Computed values

According to r2SCAN, ZrTaN in P4/nmm has a SC gap of 0.29 meV, a relative variation of the superconducting energy gap Δ of 180 %, a London magnetic penetration depth of 46 nm, a superconducting coherence length of 280 nm, a γ (with electron-phonon mass enhancement) of 4.6 mJ/(K² mol of formula units) and a N_↑(E_F) + N_↓(E_F) of 0.43 per eV per atom.
At the r2SCAN level, LaAl4 in I4/mmm shows a SC gap of 0.21 meV, a relative variation of the superconducting energy gap Δ of 32 %, a London magnetic penetration depth of 48 nm, a superconducting coherence length of 420 nm, a γ (with electron-phonon mass enhancement) of 9.2 mJ/(K² mol of formula units) and a N_↑(E_F) + N_↓(E_F) of 0.51 per eV per atom.
At the r2SCAN level, La3Se4 in I-43d shows a SC gap of 2.4 meV, a relative variation of the superconducting energy gap Δ of 16 %, a London magnetic penetration depth of 160 nm, a superconducting coherence length of 6.4 nm, a γ (with electron-phonon mass enhancement) of 50 mJ/(K² mol of formula units) and a N_↑(E_F) + N_↓(E_F) of 1.18 per eV per atom.
According to PBEsol + SOC, Sc3PtAl3Ge2 in P-62m has a SC gap of 0.18 meV, a relative variation of the superconducting energy gap Δ of 88 %, a London magnetic penetration depth of 79 nm, a superconducting coherence length of 270 nm, a γ (with electron-phonon mass enhancement) of 16 mJ/(K² mol of formula units) and a N_↑(E_F) + N_↓(E_F) of 0.50 per eV per atom.